Computed values

r²SCAN+rVV10 run on rhombohedral GeSb₃Se₆ in R3 finished: plasma frequency ωp = 1.59 eV, rms electron group velocity at EF = 3.08 ×10⁵ m/s, ρ0λ product = 63.0 ×10⁻¹⁶ Ω m², smallest intraband plasma frequency = 1.16 eV, largest intraband plasma frequency = 1.76 eV, resistivity scaling figure of merit ρλ for the best axis = 53.9 ×10⁻¹⁶ Ω m²
GGA-PBEsol run on trigonal Cd₃Mg₃Se₂Te₄ in P3m1, (0001) biaxial strain, ε = +0.5% (remark: without LO-TO splitting) finished: highest-frequency Γ mode without LO–TO splitting = 296 cm⁻¹
r²SCAN+rVV10 run on cubic AcNaFr₂Br₆ in Fm-3m finished: ΔE_hull = 33 meV/atom, mass density = 4.93 g cm⁻³, heat of formation with spin-orbit effects included = -2.094 eV per atom
r²SCAN+rVV10 run on trigonal Ga₂Mg₂Se₅ in P-3m1, calculated at 300 K finished: phonon frequency at 50% of cumulative κ_lat (grain size 100 nm) = 68 cm⁻¹, phonon frequency at 90% of cumulative κ_lat (grain size 100 nm) = 109 cm⁻¹
r²SCAN run on tetragonal Zn₄AgPd₃La₂ in P-4m2 finished: theoretical band gap = 0.00 eV
r²SCAN run on SrAuCuSi2 in I-4m2, +0.8% uniaxial strain along [001] finished: lattice parameter a = 4.272 Å, c-axis length = 10.20 Å, mass density = 7.214 g cm⁻³, average distance from each atom to its closest neighbor = 2.626 Å, shortest Sr–neighbor distance in the first coordination shell = 3.254 Å, distance from Sr to its farthest first-shell neighbor = 3.326 Å
r²SCAN run on cubic RhRuMgSb in F-43m finished: N(EF) including spin-orbit coupling = 0.41 per eV per atom
HSE06 + SOC run on monoclinic HfIn₂S₃ in P2₁/m finished: ni(300 K) = 1.9e+18 cm^-3, ni(600 K) = 1.4e+19 cm^-3, ni(900 K) = 3.5e+19 cm^-3
r²SCAN+rVV10 run on β-YF3-structured YF₃(010) with a TiAl(101) overlayer finished: metal–substrate distance = 1.56 Å
r²SCAN+U run on RbCr2SnO8 in C2/m finished: mean atomic volume = 16.5 Å^3/atom
MACE-MPA-0 (machine-learned potential) run on tetragonal Sn₂Mn₂Ba in I4/mmm, applied [100]–[001] shear of +2.25% finished: softest optical mode frequency at q = 0 (negative if unstable) = 30.74 cm⁻¹
r²SCAN+U run on rhombohedral Ti₃MgO₆ in R-3 finished: magnetic moment = 0.00 Bohr magnetons per atom
r²SCAN run on Na3Mg2OsO6 in C2/m finished: electron effective mass along a direction 2° from [100] = 2.2 mₑ, electron effective mass me* along the b direction = 26 mₑ, electron effective mass at 2° from the normal to the ab plane = 32 mₑ
PET-OMat-S (machine-learned potential) run on Co4NiAg in Amm2 finished: bulk elastic modulus = 163 GPa
r²SCAN+U run on CrSbO5 in C2/c, at 600 K finished: lattice contribution to the thermal conductivity along a within one grain of size 100 nm = 3.3 W/(m K), lattice thermal conductivity along the b axis within a single 100 nm grain = 2.8 W/(m K), κL ∥ c (within one 100 nm grain) = 4.2 W/(m K)
r²SCAN run on tetragonal CrLa₂C₂ in P4₂/mnm finished: elastic constant C11 = 184 GPa, elastic constant C12 = 54.7 GPa, elastic constant C13 = 63.7 GPa, elastic constant C33 = 150 GPa, elastic constant C44 = 53.2 GPa, elastic constant C66 = 82.5 GPa